Computed values

According to DFT-PBEsol, VRe3C2 [P63/mmc, hexagonal] has a cell volume V (Z = 2) of 133.8 Å³. At the DFT-PBEsol level, ScInSi2O7 [C2, monoclinic] shows a unit cell volume (Z = 2) of 259.5 Å³. According to DFT (LDA), ordered CuAl0.5Ga0.5S0.5Se1.5 [P1, triclinic] has a volume of the conventional unit cell of 160.3 Å³ and a number of atoms in the cell of 8. According to TPSS, WC-type tungsten mononitride has a unit cell volume of 20.75 Å³ and a number of formula units Z of 1. At the DFT (r2SCAN) level, La6MgCo2 [Immm, orthorhombic] shows a volume of the conventional unit cell of 1060 Å³, a number of formula units Z of 4 and a volume per atom of 29.44 Å³. According to r2SCAN+rVV10, RbHgAuS2 [P2/c, monoclinic] has a unit-cell volume of 272.6 Å³, a number of atoms in the cell of 10 and a volume per atom of 27.26 Å³. At the r2SCAN+SOC level, nickel(II) telluride [Cmcm, orthorhombic] shows a cell volume V (Z = 4) of 156.1 Å³. At the hybrid DFT (HSE06) level, CuNiPt2 [P-1, triclinic] (remark: doubtful) shows a unit cell volume of 110.1 Å³, a number of formula units Z of 2 and a volume per atom of 13.77 Å³. According to DFT (r2SCAN), Mg4Zn3CdSe8 [C2] has a unit cell volume of 805.4 Å³ and a number of formula units Z of 2. According to hybrid DFT (HSE06), Cs3Rb2CuSbP [R3m, rhombohedral] has a cell volume V (hexagonal axes) of 944.6 Å³, a number of formula units Z of 3 and a volume per atom of 39.36 Å³. According to DFT-PBE, zinc orthostannate [Pbam, orthorhombic] has a volume of the unit cell (Z = 2) of 169.4 Å³. At the DFT (r2SCAN) level, LaAuCd [P-62m, hexagonal] shows a unit cell volume (9 atoms) of 226.9 Å³.